Computed values

Q: What does r²SCAN+U give for orthorhombic Sr3CaMn3TiO12 in Pma2, no. 28?
A: The volume is 11.1 Å³/atom.

Task: estimate the r2SCAN result for tetragonal FeCoP in P4/nmm, no. 129.
Answer: plasma frequency 2.01 eV, rms Fermi velocity 2.15 ×10⁵ m/s, resistivity times mean free path 26.8 ×10⁻¹⁶ Ω m², lowest plasma frequency 1.99 eV, highest plasma frequency 2.02 eV and resistivity times mean free path along best axis 26.4 ×10⁻¹⁶ Ω m²